At the r²SCAN level, cubic F6HgZr (space group #225) shows a 11 component of the elastic stiffness tensor in Voigt notation of 134 GPa, a 12 component of the elastic stiffness tensor in Voigt notation of 39.6 GPa and a 44 component of the elastic stiffness tensor in Voigt notation of 4.4 GPa.

At the r²SCAN+rVV10 level, orthorhombic C8H6N2O4 (space group #20) shows a 11 component of the elastic stiffness tensor in Voigt notation of 19.8 GPa, a 12 component of the elastic stiffness tensor in Voigt notation of 6.7 GPa, a 13 component of the elastic stiffness tensor in Voigt notation of 17.7 GPa, a 22 component of the elastic stiffness tensor in Voigt notation of 42.8 GPa, a 23 component of the elastic stiffness tensor in Voigt notation of 9.5 GPa and a 33 component of the elastic stiffness tensor in Voigt notation of 32.1 GPa.

At the r²SCAN+rVV10 level, triclinic As2SSe2 (space group #2) shows a 45 component of the elastic stiffness tensor in Voigt notation of 0.1 GPa, a 46 component of the elastic stiffness tensor in Voigt notation of 0.9 GPa and a 56 component of the elastic stiffness tensor in Voigt notation of 1.1 GPa.

At the r²SCAN level, TiPd8 (space group I4/mmm) shows a 11 component of the elastic stiffness tensor in Voigt notation of 291 GPa, a 12 component of the elastic stiffness tensor in Voigt notation of 107 GPa, a 13 component of the elastic stiffness tensor in Voigt notation of 169 GPa, a 33 component of the elastic stiffness tensor in Voigt notation of 229 GPa, a 44 component of the elastic stiffness tensor in Voigt notation of 93.1 GPa and a 66 component of the elastic stiffness tensor in Voigt notation of 33.5 GPa.

According to r²SCAN, monoclinic F8SnSr2 (space group #12) has a 44 component of the elastic stiffness tensor in Voigt notation of 17.0 GPa, a 55 component of the elastic stiffness tensor in Voigt notation of 44.9 GPa, a 66 component of the elastic stiffness tensor in Voigt notation of 9.2 GPa, a 15 component of the elastic stiffness tensor in Voigt notation of -10.2 GPa, a 25 component of the elastic stiffness tensor in Voigt notation of 11.9 GPa and a 35 component of the elastic stiffness tensor in Voigt notation of 0.8 GPa.

According to r²SCAN, hcp elemental lead (space group #194) has a 11 component of the elastic stiffness tensor in Voigt notation of 60.7 GPa, a 12 component of the elastic stiffness tensor in Voigt notation of 40.6 GPa, a 13 component of the elastic stiffness tensor in Voigt notation of 32.1 GPa, a 33 component of the elastic stiffness tensor in Voigt notation of 68.4 GPa and a 44 component of the elastic stiffness tensor in Voigt notation of 8.1 GPa.

According to r²SCAN, La2ScZrP4 (space group P2/m) has a 44 component of the elastic stiffness tensor in Voigt notation of 77.7 GPa, a 55 component of the elastic stiffness tensor in Voigt notation of 77.1 GPa, a 66 component of the elastic stiffness tensor in Voigt notation of 58.2 GPa, a 15 component of the elastic stiffness tensor in Voigt notation of -22.3 GPa, a 25 component of the elastic stiffness tensor in Voigt notation of 22.2 GPa and a 35 component of the elastic stiffness tensor in Voigt notation of -0.5 GPa.

At the r²SCAN+U+rVV10 level, triclinic vanadium trichloride (VCl3) (space group #2) shows a 45 component of the elastic stiffness tensor in Voigt notation of -0.2 GPa, a 46 component of the elastic stiffness tensor in Voigt notation of 1.4 GPa and a 56 component of the elastic stiffness tensor in Voigt notation of -0.3 GPa.

According to r²SCAN, monoclinic Ge2Mg2Pt (space group #12) has a 44 component of the elastic stiffness tensor in Voigt notation of 17.6 GPa, a 55 component of the elastic stiffness tensor in Voigt notation of 61.8 GPa, a 66 component of the elastic stiffness tensor in Voigt notation of 26.4 GPa, a 15 component of the elastic stiffness tensor in Voigt notation of 6.8 GPa, a 25 component of the elastic stiffness tensor in Voigt notation of 16.2 GPa and a 35 component of the elastic stiffness tensor in Voigt notation of -2.4 GPa.

At the r²SCAN+rVV10 level, monoclinic AsBi2PSr6 (space group #14) shows a 44 component of the elastic stiffness tensor in Voigt notation of 20.1 GPa, a 55 component of the elastic stiffness tensor in Voigt notation of 14.9 GPa, a 66 component of the elastic stiffness tensor in Voigt notation of 21.0 GPa, a 15 component of the elastic stiffness tensor in Voigt notation of -0.2 GPa, a 25 component of the elastic stiffness tensor in Voigt notation of -0.5 GPa and a 35 component of the elastic stiffness tensor in Voigt notation of 0.8 GPa.

According to r²SCAN, Hf5MoN6 (space group C2/m) has a 46 component of the elastic stiffness tensor in Voigt notation of 63.0 GPa.

At the r²SCAN level, tetragonal AlAu4Sc5 (space group #123) shows a 11 component of the elastic stiffness tensor in Voigt notation of 141 GPa, a 12 component of the elastic stiffness tensor in Voigt notation of 86.5 GPa, a 13 component of the elastic stiffness tensor in Voigt notation of 95.8 GPa, a 33 component of the elastic stiffness tensor in Voigt notation of 128 GPa, a 44 component of the elastic stiffness tensor in Voigt notation of 55.6 GPa and a 66 component of the elastic stiffness tensor in Voigt notation of 61.0 GPa.

According to r²SCAN+rVV10, Sc5HfSb6 (space group C2/m) has a 11 component of the elastic stiffness tensor in Voigt notation of 135 GPa, a 12 component of the elastic stiffness tensor in Voigt notation of 41.0 GPa, a 13 component of the elastic stiffness tensor in Voigt notation of 56.4 GPa, a 22 component of the elastic stiffness tensor in Voigt notation of 136 GPa, a 23 component of the elastic stiffness tensor in Voigt notation of 56.9 GPa and a 33 component of the elastic stiffness tensor in Voigt notation of 119 GPa.

At the r²SCAN level, TiNb3Ga2C2 (space group P3m1) shows a 11 component of the elastic stiffness tensor in Voigt notation of 319 GPa, a 12 component of the elastic stiffness tensor in Voigt notation of 104 GPa, a 13 component of the elastic stiffness tensor in Voigt notation of 120 GPa, a 33 component of the elastic stiffness tensor in Voigt notation of 295 GPa, a 44 component of the elastic stiffness tensor in Voigt notation of 131 GPa and a 14 component of the elastic stiffness tensor in Voigt notation of 4.0 GPa.

According to r²SCAN, cubic Ge6Ni7Sc4 (space group #229) has a 11 component of the elastic stiffness tensor in Voigt notation of 219 GPa, a 12 component of the elastic stiffness tensor in Voigt notation of 98.2 GPa and a 44 component of the elastic stiffness tensor in Voigt notation of 76.1 GPa.

According to r²SCAN, LaPtCuAl5 (space group Imm2) has a 44 component of the elastic stiffness tensor in Voigt notation of 51.1 GPa, a 55 component of the elastic stiffness tensor in Voigt notation of 64.1 GPa and a 66 component of the elastic stiffness tensor in Voigt notation of 76.3 GPa.